Calculated properties

According to r2SCAN+rVV10 shifted to the HSE06 gap, monoclinic Tl3La2CeSe6 (space group C2/m, no. 12) has a theoretical absorption onset relative to the band gap of 1.93 eV, a threshold energy for direct absorption of 10 per micrometer of 4.55 eV, an absorption coefficient at 589 nm from direct transitions of 0.00 per μm and an ideal PCE at 0.5 μm absorber thickness (direct transitions only) of 2.8 %.
At the HSE06 level, trigonal Mg2SeS (space group P3m1, no. 156) shows a theoretical Eg of 3.9 eV.
According to r2SCAN with HSE06 band edges, Yb on the La site (YbLa) in orthorhombic La2WO6 (space group Pmn21, no. 31) (position 2a, x/a = 0, y/b = 0.04, z/c = 0) has a luminescence band width at 300 K for capture of a hole by the defect with charge -1 of 0.51 eV.
According to r2SCAN, triclinic LaMgNiN3 (space group P-1, no. 2) has an E_form of -0.7 eV atom⁻¹.
At the r2SCAN level, Li on Zn's site next to interstitial H in zinc-blende ZnSe (space group F-43m) shows a binding energy of the complex (energy released on pairing) for Li_Zn^- + H_i^+ → (Li_Zn–H_i)^0 of 0.71 eV and a binding energy of the complex (energy released on pairing) for Li_Zn^- + H_i^- → (Li_Zn–H_i)^2- of -0.33 eV.
At the r2SCAN+rVV10 level, monoclinic Rb5TlCl6 (space group C2/m, no. 12) shows an rms vibrational amplitude of rubidium along a single axis at T = 0 K of 0.056 Å, an rms vibrational amplitude of thallium along a single axis at T = 0 K of 0.048 Å and an rms vibrational amplitude of chlorine along a single axis at T = 0 K of 0.069 Å.
At the r2SCAN level, monoclinic K2PdO3 (space group C2/m, no. 12) (remark: doubtful) shows a harmonic mean of the directional hole effective masses of 1.902 m_e.
According to r2SCAN, tetragonal Mn3Ni14Be8Si3 (space group P4/nmm, no. 129) has a net magnetic moment μ of 0.0 Bohr magnetons per atom.